Simulation summary

Task: estimate the r2SCAN+rVV10 result for Sb3S4 (P4/mmm).
Answer: volume of the conventional unit cell 165.5 Å³, number of atoms in the cell 7 and volume per atom 23.65 Å³

Task: estimate the optPBE-vdW result for SiGeSe4O12 (P-1).
Answer: volume of the conventional unit cell (18 atoms) 249.6 Å³

Q: What does PET-OMat-S (machine-learned potential) give for GaAlNAs (R3m)?
A: The volume of the conventional unit cell (hexagonal axes, 12 atoms) is 204.2 Å³.

Q: What does r2SCAN+rVV10 give for lithium trisilicate (Li2Si3O7) (Aem2)?
A: The volume of the conventional unit cell is 564.0 Å³ and the number of atoms in the cell is 48.

Q: What does r2SCAN+rVV10 give for TaVO5 (C2/c)?
A: The volume of the conventional unit cell is 384.4 Å³ and the number of formula units Z is 4.

Q: What does r2SCAN+rVV10 give for 2H-CdI2 (P-3m1)?
A: The volume of the conventional unit cell is 108.1 Å³ and the number of atoms in the cell is 3.

Task: estimate the r²SCAN result for ZnHfO3 (R3c).
Answer: volume of the conventional unit cell (hexagonal axes) 346.2 Å³, number of formula units Z 6 and volume per atom 11.54 Å³

Task: estimate the r²SCAN result for Cs3(B12H12)Br (R-3m).
Answer: volume of the conventional unit cell (hexagonal axes, Z = 3) 1130 Å³

Task: estimate the r2SCAN+rVV10 result for alpha-gallium(II) telluride.
Answer: volume of the conventional unit cell 730.8 Å³ and number of formula units Z 12

Q: What does GGA-PBEsol give for PbTe2 (I4/mcm)?
A: The volume of the conventional unit cell is 385.3 Å³, the number of formula units Z is 4 and the volume per atom is 32.11 Å³.

Task: estimate the GGA-PBE result for PdAg3 (Cmmm).
Answer: volume of the conventional unit cell 136.6 Å³ and number of formula units Z 2

Q: What does r²SCAN give for RuZn5 (P-62m)?
A: The volume of the conventional unit cell (6 atoms) is 82.08 Å³.

Q: What does GFN1-xTB (tight binding) give for diamond cubic silicon?
A: The volume of the conventional unit cell is 175.9 Å³ and the number of atoms in the cell is 8.

Task: estimate the r²SCAN result for Ti3NiAg2Al15 (Cm).
Answer: volume of the conventional unit cell (42 atoms) 669.9 Å³

Q: What does SG4 give for α-titanium (P6_3/mmc)?
A: The volume of the conventional unit cell is 33.53 Å³ and the number of atoms in the cell is 2.

Task: estimate the GGA-PBE result for Sc3Ge2Cl (P-3m1).
Answer: volume of the conventional unit cell 129.4 Å³ and number of atoms in the cell 6